Computed values

| compound | space group | theory | result |
|---|---|---|---|
| BaZn2SnGe | I4mm | DFT-r2SCAN | states at the Fermi level 0.18 per eV per atom |
| Cs2Rb5O2Br3 | I4/mmm | r2SCAN+rVV10 | electron density of states mass 0.39 m_e; effective density of conduction states at 300 K 6e+18 per cm³; distance to the next conduction band 0.66 eV; hole mass 1.6 m_e; hole density of states mass 5.0 m_e; effective density of valence states at 300 K 2.8e+20 per cm³ |